DFT results

## Li₂SiTe₃ (Cmc2₁)
r2SCAN+rVV10 results
unit cell volume: 704.4 Å³
number of formula units Z: 4

## TiZr (Pmmn)
PET-MAD-S 1.6 (machine-learned potential) results
unit cell volume: 82.76 Å³
number of atoms in the cell: 4
volume per atom: 20.69 Å³

## ordered Hf₀.₅Zr₀.₅O₂ (Pc)
PET-OMAD-S (machine-learned potential) results
unit cell volume (12 atoms): 132.8 Å³

## Al₂Ga₂In₃P₇ (I4̄m2)
PET-OMAD-S (machine-learned potential) results
unit cell volume: 626.4 Å³
number of formula units Z: 2

## Rh7In (Fm-3m)
PBEsol results
unit cell volume (32 atoms): 451.7 Å³

## MgDy₂Si₂ (P4/mbm)
r2SCAN results
unit cell volume: 215.5 Å³
number of atoms in the cell: 10
volume per atom: 21.55 Å³

## Ga₂Ti₄CO (P3̄m1)
r2SCAN results
unit cell volume: 105.6 Å³
number of formula units Z: 1

## Hf3WMo(PO4)6 (R3)
r2SCAN+U results
unit cell volume (hexagonal axes): 1458 Å³
number of atoms in the cell: 105
volume per atom: 13.89 Å³

## IrLi₂Sb (F4̄3m)
HSE06 results
unit cell volume: 237.1 Å³
number of atoms in the cell: 16
volume per atom: 14.82 Å³

## B2 TiCu
SevenNet-l3i5 (machine-learned potential) results
unit cell volume (2 atoms): 29.20 Å³
volume per atom: 14.60 Å³

## LiAlSi7As2 (P-3m1)
r2SCAN results
unit cell volume (Z = 2): 458.3 Å³
volume per atom: 20.83 Å³

## SnZnHfSc (P4mm)
PBEsol results
unit cell volume: 78.06 Å³
number of atoms in the cell: 4
volume per atom: 19.51 Å³